Calculated properties

AM05 run on Au4Ga3Bi3 in P3m1 finished: unit cell volume (10 atoms) = 231.3 Å³
PBEsol run on 21R-silicon carbide in R3m finished: unit cell volume (hexagonal axes, Z = 21) = 433.9 Å³, volume per atom = 10.33 Å³
PET-OMAD-S+D3(BJ) (machine-learned potential) run on ordered WSe1.5Te0.5 in P2/m finished: unit cell volume (12 atoms) = 238.7 Å³, volume per atom = 19.89 Å³
r2SCAN run on Ba2Sr4Y3W6N18 in Immm finished: unit cell volume = 955.0 Å³, number of formula units Z = 2, volume per atom = 14.47 Å³